Simulation summary

r²SCAN shifted to the HSE06 gap + SOC run on trigonal TlBiMgBr6 in P-31c finished: ordinary index no at 589 nm (E ⊥ c) = 2.32, c-axis refractive index at 589 nm = 2.28
r²SCAN shifted to the HSE06 gap + SOC run on trigonal Fr3ICl2 in P-3m1 finished: ordinary index no at 589 nm (E ⊥ c) = 1.70, c-axis refractive index at 589 nm = 1.71
r²SCAN+U shifted to the HSE06 gap run on monoclinic CuCoF5 in C2/c finished: index of refraction at 589 nm for light polarized 48° from the c-axis = 1.56, index of refraction at 589 nm along a principal axis tilted 25° from a = 1.67, RI at 589 nm (along b) = 1.85
r²SCAN+U shifted to the HSE06 gap run on SrMg2VF8 in Cmmm finished: na(589 nm) = 1.44, RI at 589 nm (along b) = 1.44, c-axis refractive index at 589 nm = 1.47